Compound  Space group  Method  Reflectivity at 450 nm [%]  Reflectivity at 550 nm [%]  Reflectivity at 633 nm [%]  Reflectivity at 650 nm [%]
barium indium arsenide BaIn2As2  R-3m, rhombohedral  r²SCAN+rVV10  45  42  41  40
intermetallic Sc6ZrSn  P4/mmm, tetragonal  DFT (r2SCAN)  46  53  57  57
GePtSi  P2_1/c, monoclinic  DFT (r2SCAN)  42  42  49  51
HfZr3Sn2C2  P3m1  DFT (r2SCAN)  49  47  47  47
molybdenum nickel phosphide Mo2Ni6P3  Pmmn, orthorhombic  DFT (r2SCAN)  47  55  54  54
intermetallic Ti2AuGa2  P4/mbm, tetragonal  DFT (r2SCAN)  49  51  50  50
OSeV  P3m1, trigonal  r²SCAN+rVV10  37  41  33  32
ordered ScTe0.2Se0.8  Immm, orthorhombic  DFT (r2SCAN)  10  34  57  60